Calculated properties

Q: What does DFT (PBEsol) give for bcc vanadium?
A: The unit cell volume (2 atoms) is 25.89 Å³ and the volume per atom is 12.94 Å³.

Task: estimate the DFT (r2SCAN) result for Mg$_2$CdSeS$_2$ [#36].
Answer: unit cell volume 591.1 Å³, number of atoms in the cell 24 and volume per atom 24.63 Å³

Q: What does DFT (PBEsol) give for ZrW3O8 [P1]?
A: The unit cell volume (Z = 1) is 125.2 Å³.

Q: What does PET-MAD-S 1.6 (machine-learned potential) give for In$_2$TeS [#46]?
A: The unit cell volume is 479.2 Å³ and the number of formula units Z is 4.